Calculated properties

Q: What does r2SCAN+U give for ZnMnSnO4 [Imma]?
A: The largest local spin moment inside an integration sphere is 4.22 μ_B and the total energy of the lowest non-AM ordering minus that of the lowest AM ordering is -3.8 meV per magnetic atom.

Q: What does r2SCAN+U give for NaIn2UCl6 [R3]?
A: The uranium site moment is 2.71 μ_B.

Q: What does r²SCAN give for YO [Fm-3m]?
A: The rigidity modulus is 90 GPa and the elastic modulus is 225 GPa.

Task: estimate the r2SCAN+rVV10 result for AgUBr6 [P-31m].
Answer: principal component of the electric field gradient at the silver site 1.19 ×10²¹ V/m², silver electric field gradient (EFG) asymmetry parameter 0.01, principal component of the electric field gradient at the bromine site -12.1 ×10²¹ V/m², bromine electric field gradient (EFG) asymmetry parameter 0.64, magnitude of the Br quadrupole coupling constant 90.0 MHz and highest zero-field quadrupole resonance frequency of the Br nuclei 48.0 MHz

Task: estimate the r²SCAN result for Zr2AgAu2 [P4/mbm].
Answer: rigidity modulus 49.9 GPa, elastic modulus 133 GPa, lateral contraction ratio ν 0.34, theoretical density 11.3 g/cm^3, bulk modulus 137 GPa and universal elastic anisotropy index 0.31

Task: estimate the r2SCAN+rVV10 with HSE06 band edges result for Cu substituting for Mo in 2H-MoS2 [P6_3/mmc] (in the growth that favours it most).
Answer: defect formation energy ΔH_D,q (q = +1, E_F = E_V) 3.73 eV, defect formation energy ΔH_D,q (q = 0, E_F = E_V) 3.71 eV, defect formation energy ΔH_D,q (q = -1, E_F = E_V) 4.26 eV, defect formation energy ΔH_D,q (q = -2, E_F = E_V) 5.30 eV, defect formation energy ΔH_D,q (q = -3, E_F = E_V) 6.91 eV and defect formation energy ΔH_D,q (q = -4, E_F = E_V) 9.11 eV

Q: What does r2SCAN+rVV10 give for C19H12Cl2N2O4 [P-1]?
A: The volume is 10.8 A^3/atom.

Q: What does HSE06 give for Mg5FeCl12 [C2/m]?
A: The maximum magnitude of the atomic-sphere moment μ(Fe) is 3.62 μ_B.